Simulation summary

AM05 predicts that InGaS2Te (space group Cc) has a unit cell volume of 583.7 Å³ and a number of atoms in the cell of 20.

r2SCAN meta-GGA gives Ag9In2Sn (space group P4/mmm, #123) a unit cell volume of 222.1 Å³, a number of atoms in the cell of 12 and a volume per atom of 18.51 Å³.

rev-vdW-DF2 predicts that thallous oxide (space group R-3m, #166) has a unit cell volume (hexagonal axes) of 425.9 Å³ and a number of formula units Z of 6.

DFT (PBE) predicts that Hf2Ti2CN (space group Pm, #6) has a unit cell volume (Z = 1) of 86.57 Å³.

r2SCAN meta-GGA gives ZrPt6Al (space group P4/mmm, #123) a unit cell volume of 124.1 Å³ and a number of atoms in the cell of 8.

DFT-LDA gives Ge (space group P43212) a unit cell volume of 239.8 Å³ and a number of atoms in the cell of 12.

DFT (PBE) gives Co2PtAl4 (space group P4/mmm) a unit cell volume (7 atoms) of 99.26 Å³.

vdW-DF-cx gives Re3SnS4Se4 (space group Pmm2, #25) a unit cell volume (12 atoms) of 246.0 Å³ and a volume per atom of 20.50 Å³.